When Rb2K2MgP2 [R-3m] is calculated with PBEsol, the cell volume V (hexagonal axes) is 792.1 Å³, the number of formula units Z is 3 and the volume per atom is 37.72 Å³.
We ran PET-OMat-S (machine-learned potential) on barium trisulfide [C2/m, #12] and found that its cell volume V is 203.6 Å³, its number of formula units Z is 2 and its volume per atom is 25.45 Å³.
We ran PET-MAD-S 1.6 (machine-learned potential) on Nb₅Ga₆ intermetallic [Cmmm, #65] and found that its cell volume V is 362.8 Å³ and its number of formula units Z is 2.
We ran PBE on hafnium titanate [Pc, #7] and found that its cell volume V is 133.1 Å³, its number of atoms in the cell is 12 and its volume per atom is 11.09 Å³.
We ran rev-vdW-DF2 on BiGaSb₂Te₆ [R3m, #160] and found that its cell volume V (hexagonal axes) is 949.8 Å³ and its number of formula units Z is 3.
When zirconium disilicide [Cmcm, #63] is calculated with PBEsol, the cell volume V is 195.8 Å³, the number of atoms in the cell is 12 and the volume per atom is 16.32 Å³.
When VW2SiGe5 [Cm] is calculated with PBEsol, the cell volume V (18 atoms) is 259.5 Å³.
We ran rev-vdW-DF2 on WVSe₂Te₂ [P-6m2, #187] and found that its cell volume V (Z = 1) is 136.3 Å³.
We ran LDA on Cd₅SSe₂Te₂ [R3m, #160] and found that its cell volume V (hexagonal axes) is 697.0 Å³, its number of formula units Z is 3 and its volume per atom is 23.23 Å³.
We ran PBE on tin hafnium titanium oxide (Sn₂HfTiO₆) [Fm-3m, #225] and found that its cell volume V is 526.3 Å³ and its number of formula units Z is 4.
When Mg₂NbPd₃ intermetallic [P4/mmm, #123] is calculated with r²SCAN+D3(BJ)-ATM, the cell volume V (Z = 1) is 93.46 Å³.
We ran r²SCAN+U on lithium iron oxide (Li₃Fe₅O₈) [P2₁/m, #11] and found that its cell volume V is 302.7 Å³ and its number of formula units Z is 2.